At the r2SCAN level, L21 Cu$_{2}$MnAl shows a magnetic moment of 3.78 μB/formula unit.

According to r2SCAN, HfTiNi$_{2}$ [Fm$\bar{3}$m, no. 225] has a total magnetic moment of 0.00 μB per formula unit.

At the r2SCAN level, MnPd10 [C2/m] shows a net magnetisation of 7.68 μB per formula unit.

According to PBEsol, Cr$_{3}$Mn$_{3}$Bi$_{2}$ [P$\bar{6}$m2, no. 187] (remark: another spin order may be lower) has a net moment per formula unit of 6.38 μB.

At the HSEsol level, KAg$_{2}$I$_{3}$ [P2$_{1}$/m, no. 11] shows a net magnetisation of 0.00 μB per formula unit.

According to r2SCAN, SrCu$_{2}$GeSe$_{4}$ [Ama2, no. 40] has a total magnetic moment per formula unit of 0.00 Bohr magnetons.

According to HISS, MnPd$_{3}$Ni$_{4}$ [I4/mmm, no. 139] (remark: another spin order may be lower) has a magnetic moment of 8.68 μB/formula unit.

According to HSE06, Mo$_{8}$FeW [P$\bar{1}$, no. 2] (remark: not the ground state) has a net magnetic moment of 3.26 μB/formula unit.

According to r2SCAN, SrMgAg$_{2}$ [Pnma, no. 62] has a total magnetic moment of 0.00 μB/formula unit.

According to r2SCAN, GaPb$_{4}$ [I4/m, no. 87] has a net moment of 0.00 μB/formula unit.

According to r2SCAN, CdSb4O9 [P2/c] has a total magnetic moment per formula unit of 0.00 Bohr magnetons.

At the r²SCAN+rVV10 level, Rb$_{3}$TaMn$_{2}$As$_{4}$ [Cm, no. 8] shows a magnetic moment of 0.00 μB/formula unit.